Calculated properties

With DFT-r2SCAN, we obtain for cubic Cu$_3$VS$_4$ (P$\bar{4}$3m, no. 215) a density of 4.332 g/cm³, a mean distance to the nearest neighbour of 2.228 Å, a lattice constant a of 5.214 Å and a mean distance from the V site to its 4 nearest neighbours of 2.199 Å. In experiments on it, the density is 4 g/cm³ (sulvanite, specific gravity, natural mineral) and a = 5.38 Å (H2_4, diffraction).

Calculations on substitutional Se on the Br site in a sheet of ScBr$_3$ (16.7% Se doping) with DFT (LDA) (remark: doubtful) yield an electron affinity of 6.59 eV.

With DFT-r2SCAN, we obtain for NpCu5Al7 (Imm2) a mean Bader charge (Np) of 1.04 e, a mean Bader charge (Cu) of -1.16 e and a mean Bader charge (Al) of 0.68 e.

With TPSSh, we obtain for monoclinic YAgSe$_2$ (C2/m, no. 12) (under biaxial strain of +3% in the (100) plane, other dimensions fixed) a calculated band gap of 2.47 eV.

Calculations on substitutional In on the Si site in monoclinic NaSi (C2/c, no. 15) (at (0.06, 0.2, 0.69), Wyckoff 8f, defect E$_{form}$ minimized over allowed chemical potentials) with r2SCAN with HSE06 band edges yield a formation energy with Fermi level at valence band top (charge -1) of 1.77 eV.

With PET-OMat-S (machine-learned potential), we obtain for tetragonal Ti$_2$Ru$_4$AgAl$_3$ (P4mm, no. 99) an energy of formation of -0.60 eV/atom.

Calculations on LaTi11O20 (P-1) with r2SCAN+U yield an energy above hull of 15 meV/atom and a density of 4.60 g/cm³.

Calculations on 2H-YCuO$_2$ with DFT-r2SCAN yield a volume of 15.3 Å³/atom.

Calculations on Ag2PtZrO5 (P4/mcc) with DFT-r2SCAN yield a largest atomic moment of 0.55 μB, a magnetisation of 0.19 T, a size of the spin polarisation at Fermi level of 100 % and a lead of parallel spins over the best other order of 19 meV per magnetic atom.

With r2SCAN+U, we obtain for NaMnO2 (Pmmn) a bulk over shear modulus of 1.48, a longitudinal sound speed of 6.85 km/s, a transverse sound speed of 4.08 km/s, a mean sound speed of 4.52 km/s, a Debye temperature of 609 K and a minimum lattice thermal conductivity of 1.7 W/(m K).

Calculations on MgAg3Sn (Cmcm) with r2SCAN+rVV10 yield an energy of formation of -0.07 eV/atom.

With r2SCAN+rVV10, we obtain for C2H10CeCl3O3 (P-1, No. 2) a site moments (Ce) of 0.96 μB.